Computed values

monoclinic GaAl7Sb2As6 (Pm) / r2SCAN / formation energy per atom: -0.50 eV atom⁻¹
orthorhombic YNiMn (Pmma) / TM / volume: 17.1 Å³ per atom
tetragonal BaFe2PAs (I4mm), [100] axis strained uniaxially by +0.75% / MS-PBEl / density of states within about 0.2 eV of the Fermi energy: 0.578 states/eV per atom / strain energy Es: 0.441 meV/atom / uniaxial stress σ (positive in tension): 1.012 GPa
Mg4Pd (I41/a) / r2SCAN / reflectance (λ = 450 nm): 83 % / reflectance (λ = 550 nm): 86 % / reflectance (λ = 633 nm): 86 % / reflectance (λ = 650 nm): 86 %
orthorhombic KGdMnSe3 (Cmcm) / HSE06 / computed Eg: 2.84 eV
Al2O3–largely disordered Zn3Ir interface, with 4.5 O/nm² at the interface / r²SCAN with HSE06 band edges (remark: a learned potential made the glass; doubtful) / p-type SBH: 3.428 eV
monoclinic Y5Ir2O12(11-2) surface (C2/m), top layer O, then IrO4 / r2SCAN / work function Φ: 4.57 eV
cubic Sr2NiFeO6 (Fm-3m) / HSE06 / largest magnitude of the magnetisation integrated over one Fe-centred atomic sphere: 3.28 Bohr magnetons / largest magnitude of the magnetisation integrated over one Ni-centred atomic sphere: 1.11 Bohr magnetons / largest magnitude of the magnetisation integrated over one O-centred atomic sphere: 0.11 Bohr magnetons
tetragonal La2Ni5C3 (P4/mbm) / r²SCAN + spin-orbit coupling (remark: The undoped crystal's own electrons and holes change the coefficient by 10 μV/K or more up to 10²¹ per cm³ at 300 K, up to 10²¹ at 600 K and up to 10²¹ at 900 K, and the second set's often at heavier doping and lower temperature too. Those values hang on the overlap, and on giving electrons and holes the same relaxation time. r2SCAN can close a real gap) / intrinsic carrier concentration ni at T = 300 K: 3.6e+20 cm⁻³ / intrinsic carrier concentration ni at T = 600 K: 6.6e+20 cm⁻³ / intrinsic carrier concentration ni at T = 900 K: 1e+21 cm⁻³
Zr5Fe4Ag (P4/mmm) / r2SCAN / stiffness matrix element C11: 212 GPa / stiffness matrix element C12: 69.4 GPa / stiffness matrix element C13: 81.1 GPa / stiffness matrix element C33: 192 GPa / stiffness matrix element C44: 30.5 GPa / stiffness matrix element C66: 35.8 GPa
cubic NaPF6 (sodium hexafluorophosphate) (Fm-3m) / DD-r²SCANH / computed Eg: 15.23 eV
orthorhombic CaLaCuSe2S (Cmcm) / r²SCAN + spin-orbit coupling / undoped Seebeck coefficient at 900 K: -430 uV/K